- β-gallium(II) sulfide (P63/mmc), hole transport: r²SCAN + spin-orbit coupling thermopower at 900 K for a doping level of 1e+18 cm⁻³ 620 uV/K, thermopower at 900 K for a doping level of 1e+19 cm⁻³ 421 uV/K, thermopower at 900 K for a doping level of 1e+20 cm⁻³ 226 uV/K
- orthorhombic gallium sesquisulfide (Imm2), mobile electrons: r²SCAN + spin-orbit coupling thermopower at 900 K for a doping level of 1e+18 cm⁻³ -509 uV/K, thermopower at 900 K for a doping level of 1e+19 cm⁻³ -317 uV/K, thermopower at 900 K for a doping level of 1e+20 cm⁻³ -173 uV/K
- α-PbO2 (Pbcn), holes: r²SCAN + spin-orbit coupling (remark: The undoped crystal's own electrons and holes change the coefficient by 10 μV/K or more up to 10²¹ per cm³ at 300 K, up to 10²¹ at 600 K and up to 10²¹ at 900 K, and the second set's often at heavier doping and lower temperature too. Those values, of which some even have their sign reversed, hang on the overlap, and on giving electrons and holes the same relaxation time. r2SCAN can close a real gap) thermopower at 900 K for a doping level of 1e+18 cm⁻³ -64 uV/K, thermopower at 900 K for a doping level of 1e+19 cm⁻³ -64 uV/K, thermopower at 900 K for a doping level of 1e+20 cm⁻³ -61 uV/K, thermopower at 900 K for a doping level of 1e+21 cm⁻³ 23 uV/K
- rhombohedral CdInPS (R3m), mobile electrons: r²SCAN + spin-orbit coupling thermopower at 900 K for a doping level of 1e+18 cm⁻³ -370 uV/K, thermopower at 900 K for a doping level of 1e+19 cm⁻³ -187 uV/K, thermopower at 900 K for a doping level of 1e+20 cm⁻³ -68 uV/K
- monoclinic Ge2SiO6 (C2/c), mobile electrons: HSE06 + spin-orbit coupling thermopower at 900 K for a doping level of 1e+18 cm⁻³ -545 uV/K, thermopower at 900 K for a doping level of 1e+19 cm⁻³ -349 uV/K, thermopower at 900 K for a doping level of 1e+20 cm⁻³ -165 uV/K
- Sr4PtTi3O12 (P4/m), electrons: r²SCAN + spin-orbit coupling thermopower at 900 K for a doping level of 1e+18 cm⁻³ -610 uV/K, thermopower at 900 K for a doping level of 1e+19 cm⁻³ -412 uV/K, thermopower at 900 K for a doping level of 1e+20 cm⁻³ -223 uV/K, thermopower at 900 K for a doping level of 1e+21 cm⁻³ -105 uV/K
- rhombohedral MgCdSeS (R3m), mobile electrons: r²SCAN + spin-orbit coupling thermopower at 900 K for a doping level of 1e+18 cm⁻³ -424 uV/K, thermopower at 900 K for a doping level of 1e+19 cm⁻³ -233 uV/K, thermopower at 900 K for a doping level of 1e+20 cm⁻³ -85 uV/K
- marcasite-type RuP2 (Pnnm), electrons: HSE06 + spin-orbit coupling thermopower at 900 K for a doping level of 1e+18 cm⁻³ -564 uV/K, thermopower at 900 K for a doping level of 1e+19 cm⁻³ -454 uV/K, thermopower at 900 K for a doping level of 1e+20 cm⁻³ -262 uV/K, thermopower at 900 K for a doping level of 1e+21 cm⁻³ -106 uV/K
- Gd2S3-type yttrium(III) oxide, mobile electrons: HSE06 + spin-orbit coupling thermopower at 900 K for a doping level of 1e+18 cm⁻³ -582 uV/K, thermopower at 900 K for a doping level of 1e+19 cm⁻³ -385 uV/K, thermopower at 900 K for a doping level of 1e+20 cm⁻³ -196 uV/K, thermopower at 900 K for a doping level of 1e+21 cm⁻³ -57 uV/K
- MgHg3Se4 (P-43m), electrons: r²SCAN + spin-orbit coupling (remark: The undoped crystal's own electrons and holes change the coefficient by 10 μV/K or more up to 10¹⁸ per cm³ at 600 K and up to 10¹⁹ at 900 K, and the second set's often at heavier doping and lower temperature too. Those values hang on the gap, and on giving electrons and holes the same relaxation time. r2SCAN usually makes a gap too narrow. HSE06 gives these bands a gap of 0.65 eV) thermopower at 900 K for a doping level of 1e+18 cm⁻³ -122 uV/K, thermopower at 900 K for a doping level of 1e+19 cm⁻³ -120 uV/K
- orthorhombic bromine chloride (Cmcm), mobile electrons: r²SCAN + spin-orbit coupling thermopower at 900 K for a doping level of 1e+18 cm⁻³ -844 uV/K, thermopower at 900 K for a doping level of 1e+19 cm⁻³ -646 uV/K, thermopower at 900 K for a doping level of 1e+20 cm⁻³ -448 uV/K, thermopower at 900 K for a doping level of 1e+21 cm⁻³ -253 uV/K
- orthorhombic BaMo2O5(SeO3)2 (Cmc21), mobile electrons: r²SCAN + spin-orbit coupling thermopower at 900 K for a doping level of 1e+18 cm⁻³ -737 uV/K, thermopower at 900 K for a doping level of 1e+19 cm⁻³ -538 uV/K, thermopower at 900 K for a doping level of 1e+20 cm⁻³ -340 uV/K, thermopower at 900 K for a doping level of 1e+21 cm⁻³ -137 uV/K
- orthorhombic MgZn2O3 (Imm2), mobile electrons: HSE06 + spin-orbit coupling thermopower at 900 K for a doping level of 1e+18 cm⁻³ -482 uV/K, thermopower at 900 K for a doping level of 1e+19 cm⁻³ -286 uV/K, thermopower at 900 K for a doping level of 1e+20 cm⁻³ -117 uV/K
- monoclinic zirconium fluoride (P21/c), mobile electrons: HSE06 + spin-orbit coupling thermopower at 900 K for a doping level of 1e+18 cm⁻³ -764 uV/K, thermopower at 900 K for a doping level of 1e+19 cm⁻³ -566 uV/K, thermopower at 900 K for a doping level of 1e+20 cm⁻³ -368 uV/K, thermopower at 900 K for a doping level of 1e+21 cm⁻³ -176 uV/K
- monoclinic MgZn3F8 (Cm), mobile electrons: HSE06 + spin-orbit coupling thermopower at 900 K for a doping level of 1e+18 cm⁻³ -553 uV/K, thermopower at 900 K for a doping level of 1e+19 cm⁻³ -356 uV/K, thermopower at 900 K for a doping level of 1e+20 cm⁻³ -171 uV/K
- MgZnTe2 (Pmn21), holes: HSE06 + spin-orbit coupling thermopower at 900 K for a doping level of 1e+18 cm⁻³ 645 uV/K, thermopower at 900 K for a doping level of 1e+19 cm⁻³ 447 uV/K, thermopower at 900 K for a doping level of 1e+20 cm⁻³ 254 uV/K, thermopower at 900 K for a doping level of 1e+21 cm⁻³ 92 uV/K